With r2SCAN+U+rVV10, we obtain for KTlCoCl4 in P2_1/m, #11 a conduction-band density-of-states effective mass of 12 m_0, a 300 K effective density of conduction-band states NC of 1.1e+21 cm⁻³, an energy difference from the first conduction band to the next with the same spin of 0.00 eV, a hole effective mass of 4.9 m_0, a density-of-states mass md* for holes of 6.2 m_0 and an effective density of states in the valence band at 300 K of 3.8e+20 cm⁻³.